Simulation summary

Formula	Symmetry	Case	Functional	Remark	Result
hexagonal Hf2Mn12P7	P-6, hexagonal	-	r2SCAN meta-GGA	metallic, and in good metals electrons carry most of the heat	K/G 1.15; P-wave velocity V_P 5.42 km/s; v_t 3.43 km/s; mean sound velocity v_m 3.78 km/s; θ_Debye 480 K; minimum phonon thermal conductivity 1.2 W/m·K
tetragonal IrB	I41md, tetragonal	-	a learned potential, on a structure that the potential relaxed and DFT didn't	-	volume of the MLFF-optimized structure without DFT optimization 10.46 Å³ per atom; E_f (MLIP energy and geometry, not DFT-relaxed) -0.171 eV atom⁻¹; MLIP energy above competing phases (MLIP-relaxed structure, no DFT relaxation) 19 meV/atom
orthorhombic MgSiN2	-	Al substituting for Si	r²SCAN with HSE06 band edges	further charges may be stable	E(0/−) - E_VBM 1.01 eV; E_CBM - E(0/−) 4.52 eV
orthorhombic Sr2MgIrGa2	Ibam, orthorhombic	-	r2SCAN meta-GGA	-	orbital-resolved DOS at E_F for Sr 4d (eV⁻¹ per Sr atom) 0.55; orbital-resolved DOS at E_F for Ir 5d (eV⁻¹ per Ir atom) 0.56; orbital-resolved DOS at E_F for Ga 4s (eV⁻¹ per Ga atom) 0.021; orbital-resolved DOS at E_F for Ga 4p (eV⁻¹ per Ga atom) 0.60